Calculated properties

compound, symmetry, theory, result
Hf4Sn2Bi3Sb3, Fmm2, HSE03, cell volume V (48 atoms) 1193 Å³
Li2PdPb, F-43m, r2SCAN, unit-cell volume (16 atoms) 271.0 Å³
FeCoPt6, Fm-3m, r2SCAN+rVV10, unit cell volume 461.6 Å³; number of atoms in the cell 32
B2 TiCo, -, r2SCAN, unit-cell volume 26.68 Å³; number of atoms in the cell 2
Mg3SnP2Se2, Pmn21, r2SCAN+rVV10, unit cell volume 411.5 Å³; number of atoms in the cell 16
MgNi2TaO6, R3, CHGNet 0.3.0 (machine-learned potential), "cell volume V (hexagonal axes, Z = 3) 321.3 Å³; volume per atom 10.71 Å³"
Si-III, -, GFN1-xTB (tight binding), volume of the unit cell (16 atoms) 322.8 Å³
LiSn4S8, R-3m, r2SCAN+rVV10, unit cell volume (hexagonal axes) 873.6 Å³; number of formula units Z 3
wurtzite ZnTe, P6_3mc, PBEsol, volume of the unit cell 111.8 Å³; number of formula units Z 2
SiP, R-3m, r2SCAN+rVV10, "volume of the conventional unit cell (hexagonal axes, 12 atoms) 245.8 Å³"
Co3Pd4Ni, Pmm2, PET-OMat-S (machine-learned potential), conventional cell volume (8 atoms) 106.2 Å³
Mg2Ir2Zn, Immm, r2SCAN, unit cell volume 169.0 Å³; number of atoms in the cell 10